NiCrF6 [#148] by r2SCAN+U => CV at 50 K 23.2 J/(mol K), CV at 100 K 69.6 J/(mol K), CV at 200 K 131.2 J/(mol K), CV at 298 K 160.8 J/(mol K), CV at 600 K 188.0 J/(mol K), CV at 1000 K 195.2 J/(mol K)
Cr3Ga [#223] by r2SCAN => S_vib(50 K) 6.8 J/(mol K), S_vib(100 K) 32.8 J/(mol K), S_vib(200 K) 83.6 J/(mol K), S_vib(298 K) 119.6 J/(mol K), S_vib(600 K) 186.8 J/(mol K), S_vib(1000 K) 237.2 J/(mol K)
Y3Au2In4 [#12] by r2SCAN => formation energy relative to the convex hull 54 meV per atom, cohesive energy Ec 3.92 eV atom⁻¹, density of states at the Fermi level 0.44 per eV per atom, band value of the electronic specific heat coefficient 9.27 mJ/(mol K²), ρ 8.59 g/cm³, formation energy per atom including spin-orbit coupling -0.737 eV atom⁻¹
Sc3Cu4Ga7 [#12] by r2SCAN => formation energy relative to the convex hull 6 meV per atom, cohesive energy Ec 3.86 eV atom⁻¹, density of states at the Fermi level 0.27 per eV per atom, band value of the electronic specific heat coefficient 8.8 mJ/(mol K²), ρ 6.65 g/cm³